PBE run on CoAgAl (P3m1) (remark: another spin order may be lower) finished: net moment = 0.98 μB per formula unit
r2SCAN+rVV10 run on ZnAlAsSe (R3m) finished: net moment = 0.00 μB per formula unit
WC run on TiN (P-6m2) finished: net moment = 0.46 μB per formula unit
r2SCAN+rVV10 run on In₂BiAs (I-42d) finished: net moment = 0.00 μB per formula unit
r2SCAN run on Ti₂SnB₃ (P-3m1) finished: net moment = 0.00 μB per formula unit
r2SCAN run on LiSrCuF₆ (P312) finished: net moment = 2.00 μB per formula unit
r2SCAN+rVV10 run on Pr₇SBr₁₂ (R-3) (remark: 4f moments left out) finished: net moment = 0.00 μB per formula unit
r2SCAN+rVV10 run on MgGaBi (P3m1) finished: net moment = 0.00 μB per formula unit
r2SCAN run on LiHgO (I4/mmm) finished: net moment = 0.00 μB per formula unit
r2SCAN+U run on Fe₂₁Al₉O₄₀ (C2) finished: net moment = 21.0 μB per formula unit
r2SCAN+rVV10 run on ZnMn₂Te₄ (Fd-3m) finished: net moment = 8.00 μB per formula unit
r2SCAN run on CsBr₂F (P-6m2) finished: net moment = 0.00 μB per formula unit
GAM run on Cr2MoRh6Pt3 (C2/m) (remark: another spin order may be lower) finished: net moment = 4.17 μB per formula unit
r2SCAN+U+rVV10 run on Sr₂MnSi₂O₇ (P-42₁m) finished: net moment = 0.00 μB per formula unit
HSE06 run on Pt₂SeS (P-4m2) finished: net moment = 0.00 μB per formula unit
r2SCAN run on MgTiNbN₃ (P6₃mc) finished: net moment = 0.00 μB per formula unit
SOGGA run on Fe₃Ir₄ (I4/mmm) finished: net moment = 6.64 μB per formula unit
r2SCAN run on Ti₂Ag₃ (C2/m) (remark: another spin order may be lower) finished: net moment = 3.30 μB per formula unit
PBE run on CsPd4P2 (Cmmm) finished: net moment = 0.00 μB per formula unit
r2SCAN+rVV10 run on MnFeTe2 (P-3m1) (remark: another spin order may be lower) finished: net moment = 5.03 μB per formula unit
LDA+U run on BaSrFeTaO₆ (F-43m) (remark: not the ground state) finished: net moment = 5.0 μB per formula unit
r2SCAN run on Zr2VMn (R-3m) (remark: another spin order may be lower) finished: net moment = 3.13 μB per formula unit
r2SCAN+U+rVV10 run on NaTiBr4 (P2/m) finished: net moment = 1.00 μB per formula unit
PBEsol run on LaPt3Be2 (P6/mmm) finished: net moment = 0.00 μB per formula unit